DFT results

Compound  Symmetry  Case  Method  Remark  Result
non-crystalline Zn$_{25}$Sn$_{16.7}$O$_{58.3}$  -  -  r2SCAN+rVV10  a learned potential made the glass  dens. 6.182 g cm⁻³; E-modulus 112.346 GPa; mean cation coordination number 5.004; mean bond distance 2.032 Å; formation energy relative to the pure elements -1.666 eV/atom
Ba2ZrPdO6  Fm-3m  -  hybrid DFT (HSE06)  -  B$_{0}$ 170 GPa
Pt$_{2}$NiGe  Fmmm  electrons  HSE06 + spin-orbit coupling  -  thermoelectric power (TEP) at 900 K with doping of 1e+18 per cubic centimetre 22 uV/K; thermoelectric power (TEP) at 900 K with doping of 1e+19 per cubic centimetre 21 uV/K; thermoelectric power (TEP) at 900 K with doping of 1e+20 per cubic centimetre 17 uV/K; thermoelectric power (TEP) at 900 K with doping of 1e+21 per cubic centimetre -29 uV/K
LaIn$_{2}$BiTe$_{4}$  P2/m  +3.6% biaxial strain parallel to (001)  SevenNet-l3i5 (machine-learned potential)  -  E(ε) − E(0) 8.443 meV per atom; mean in-plane stress σ$_{∥}$ (positive = tensile) 0.953 GPa
perovskite yttrium orthoferrite  -  -  DFT (PBE)  -  formation energy from the elements -2.42 eV/atom
LaMgCu17  R3m  -  DFT (r2SCAN)  -  bulk resistivity times mean free path along the axis where the product is largest 17.0 ×10⁻¹⁶ Ω m²
Zr$_{2}$S$_{3}$  C2/m  uniaxial [100] strain of -2.25%  rSCAN  -  DOS within ~0.2 eV of E$_{F}$ 0.450 states/eV per atom
LaWF$_{6}$  Fm$\bar{3}$m  -  SevenNet-0 (machine-learned potential)  -  frequency of the lowest Γ-point optical mode (negative values denote imaginary frequencies) 51.20 cm^-1